Calculated properties

formula, space group, case, method, remark, result
AgBiP2S6, P-1, "N on S's site, site 2i at 0.32 0.3 0.03", HSE, further charges may be stable, (0/1-) CTL above the VBM 0.05 eV; (0/1-) CTL below the CBM 1.86 eV
monoclinic HfO2, -, (F_{O}–Al_{Hf}) defect complex, r²SCAN, -, (1+/0) CTL above the VBM -0.23 eV
Sb2Se3, #12, H_{i} defect, r²SCAN+rVV10 with HSE06 band edges, -, (1+/1-) CTL above the VBM 0.56 eV; (1+/1-) CTL below the CBM 0.28 eV
α-Al2O3, R-3c, Si on Al's site next to Zr on Al's site, PBE0, -, (2+/0) CTL above the VBM 5.79 eV; (0/2-) CTL above the VBM 7.76 eV
CuAlTeSe, #9, Si_{Al} defect, DD-RSH-CAM, -, (1+/0) CTL above the VBM 1.76 eV; (1+/0) CTL below the CBM 0.96 eV; (0/1-) CTL above the VBM 1.81 eV; (0/1-) CTL below the CBM 0.91 eV
Ta3N5, #63, "Cl_{N} defect, Wyckoff position 8f (0, 0.05, 0.12)", HSE, further charges may be stable, (2+/1+) CTL above the VBM 2.22 eV; (2+/1+) CTL below the CBM 0.01 eV; (1+/0) CTL above the VBM 2.24 eV; (1+/0) CTL below the CBM 0.00 eV
CaF2, #225, (V_{Ca}–O_{F}) defect complex, r²SCAN, O_F–v_Ca(-3) may not be converged; O_F–v_Ca can rearrange into a lower defect, (2-/3-) CTL above the VBM 5.03 eV
Cd2B2O5, #2, "V_{B} defect, lattice site 2i, frac. coords [0.32, 0.87, 0.18]", r²SCAN with HSE06 band edges, -, (1-/2-) CTL above the VBM 3.20 eV; (1-/2-) CTL below the CBM 1.15 eV; (2-/3-) CTL above the VBM 3.52 eV; (2-/3-) CTL below the CBM 0.84 eV
NaPbB5O9, #14, H_{i} defect, HSE, -, (1+/1-) CTL above the VBM 3.84 eV; (1+/1-) CTL below the CBM 2.10 eV
4H-SiC, #186, (Ga_{Si}–B_{C}) defect complex, HSE, B_C–Ga_Si(+4) can rearrange into a lower defect; B_C–Ga_Si(+4) may not be converged; at or just beyond a band edge in HSE06, (4+/0) CTL above the VBM 0.00 eV; (4+/0) CTL below the CBM 3.14 eV
Ge2SiS4, #14, H_{i} defect, r²SCAN+rVV10 with HSE06 band edges, -, (1+/1-) CTL above the VBM 1.46 eV; (1+/1-) CTL below the CBM 1.58 eV
Li2W2O7, #2, "Cl_{O} defect, lattice site 2i, frac. coords [0.08, 0.71, 0.87]", HSE, -, (1+/0) CTL above the VBM 3.46 eV; (1+/0) CTL below the CBM 1.65 eV
tetragonal As2O5, -, "W_{As} defect, position 4a, x/a = 0.1, y/b = 0.1, z/c = 0", DD-RSH-CAM, further charges may be stable, (1+/0) CTL above the VBM 4.04 eV; (1+/0) CTL below the CBM 1.80 eV
BiInS3, #11, Er_{Bi} defect, r²SCAN+rVV10 with HSE06 band edges, further charges may be stable; 4f levels left out, (2+/0) CTL above the VBM 0.14 eV; (2+/0) CTL below the CBM 1.83 eV
ZnSnSb2, #122, Sn_{i} defect, r²SCAN+rVV10 with HSE06 band edges, further charges may be stable, (2+/0) CTL above the VBM 0.41 eV; (2+/0) CTL below the CBM 0.16 eV
a-GeO2, -, "F_{O} defect, average over sites", HSE, this method failed its lab check; a learned potential made the glass, (1+/0) CTL above the VBM 3.94 eV; (1+/0) CTL below the CBM 1.28 eV; (0/1-) CTL above the VBM 3.66 eV; (0/1-) CTL below the CBM 1.57 eV; (1+/1-) CTL above the VBM 3.80 eV; (1+/1-) CTL below the CBM 1.42 eV
KTP-type RbTiO(PO4), -, O_{i} defect, HSE, -, (3+/2+) CTL above the VBM 0.23 eV; (3+/2+) CTL below the CBM 4.56 eV; (2+/1+) CTL above the VBM 1.13 eV; (2+/1+) CTL below the CBM 3.66 eV; (1+/0) CTL above the VBM 1.66 eV; (1+/0) CTL below the CBM 3.13 eV
quartz (SiO2), #154, (Na_{i}–B_{Si}) defect complex, r²SCAN, the host may rearrange around B_Si–Na_i(-2); some electrons of B_Si–Na_i(-2) may be the host's own, (0/2-) CTL above the VBM 6.58 eV
RhPSe, #198, V_{Rh} defect, r²SCAN with HSE06 band edges, further charges may be stable, (0/1-) CTL above the VBM 0.98 eV; (0/1-) CTL below the CBM 0.87 eV; (1-/2-) CTL above the VBM 1.11 eV; (1-/2-) CTL below the CBM 0.74 eV; (2-/3-) CTL above the VBM 1.31 eV; (2-/3-) CTL below the CBM 0.54 eV
BaCaMgSbP, Cmc21, Li on Mg's site, r²SCAN+rVV10 with HSE06 band edges, -, (0/1-) CTL above the VBM 0.04 eV; (0/1-) CTL below the CBM 1.26 eV
zinc-blende InP, #216, (Sn_{In}–Se_{P}) defect complex, HSE, -, (2+/1+) CTL above the VBM 1.25 eV; (2+/1+) CTL below the CBM 0.10 eV; (1+/0) CTL above the VBM 1.27 eV; (1+/0) CTL below the CBM 0.08 eV
a-InGaZnO4, -, "Li_{Zn} defect, average over sites", HSE, this method failed its lab check; a learned potential made the glass, (0/1-) CTL above the VBM 0.80 eV; (0/1-) CTL below the CBM 1.89 eV
alpha-GaF3, -, Cu_{i} defect, r²SCAN with HSE06 band edges, further charges may be stable, (2+/1+) CTL above the VBM 3.73 eV; (2+/1+) CTL below the CBM 4.02 eV
Y2Mo3O12, #113, "Nb_{Mo} defect, 4e site (0.21, 0.71, 0.64)", r²SCAN with HSE06 band edges, -, (0/1-) CTL above the VBM 1.62 eV; (0/1-) CTL below the CBM 3.40 eV